Simulation summary

HSE06 run on MnSeO4 (Cmcm, no. 63) finished: formation energy = -1.2 eV per atom
r2SCAN run on MgAl8 (I4/mmm, no. 139) finished: formation energy = 0.0 eV per atom
PBEsol run on FeB2 (Pmmn, no. 59) finished: formation energy = -0.3 eV per atom
r2SCAN run on MgVSiO4 (Pnma) finished: formation energy = -2.8 eV per atom
r2SCAN run on Rb4NaZn3F12 (Im-3m) finished: formation energy = -2.7 eV per atom
r2SCAN+rVV10 run on ordered LaSe0.2S0.8 (Immm, no. 71) finished: formation energy = -2.4 eV per atom
r2SCAN run on Na2LiMnAs2 (Ibam, no. 72) finished: formation energy = -0.6 eV per atom
RPA@r2SCAN run on CaO2 (I4/mmm) finished: formation energy = -2.1 eV per atom [expt.: formation enthalpy = -659.4 kJ/mol (298 K)]
PBEsol run on LaY4 (R-3m, no. 166) finished: formation energy = 0.0 eV per atom
r2SCAN run on Sr2RhIr3Ga4 (P-4m2, no. 115) finished: formation energy = -0.7 eV per atom
r2SCAN run on Ca3Al (Cmcm, no. 63) finished: formation energy = -0.1 eV per atom
r2SCAN run on BaSb2O6 (P-31m, no. 162) finished: formation energy = -2.1 eV per atom
HSE06 run on WNi2Pt2 (C2/m, no. 12) finished: formation energy = -0.2 eV per atom
r2SCAN run on Ba13Ta16O48 (Fm-3m, no. 225) finished: formation energy = -3.2 eV per atom
WC run on La3Y2Si2O12 (C2/m, no. 12) (remark: doubtful: it includes the strain energy of another functional's geometry) finished: formation energy = -3.3 eV per atom
r2SCAN run on ordered Ba0.5Sr0.5Mg3 (Amm2, no. 38) finished: formation energy = 0.0 eV per atom